DFT results

Sr2BiInS5 [No. 36]
functional: r2SCAN+rVV10
electron effective mass m_n* (density of states): 0.35 m0
effective density of states for electrons at T = 300 K: 5.2e+18 cm^-3
energy difference between the first and second conduction bands: 0.33 eV
hole effective mass: 0.79 m0
hole density-of-states effective mass: 1.3 m0
effective density of states in the valence band at 300 K: 3.6e+19 cm^-3